## ZrV3N4 [Cmmm]
revTPSS results
remark: doubtful
density of states within about 0.2 eV of the Fermi level: 0.618 states/eV per atom
spin polarisation near the Fermi level: 32.51 %
largest spin moment on one atom: 0.964 μB

## SnAu2InBi [P3m1, trigonal]
OFR2 results
density of states within about 0.2 eV of the Fermi level: 0.371 states/eV per atom

## LaZn3In [I4mm, tetragonal]
optB88-vdW results
density of states within about 0.2 eV of the Fermi level: 0.460 states/eV per atom
shear modulus (Hill average): 35.48 GPa
Young's modulus (Hill average): 91.08 GPa
elastic constant C11: 126.4 GPa
elastic constant C12: 26.12 GPa
elastic constant C13: 56.88 GPa

## MoReS2Se2 [Pm, monoclinic], ultrathin sheet, 1 layer
LDA results
density of states within about 0.2 eV of the Fermi level: 0.523 states/eV per atom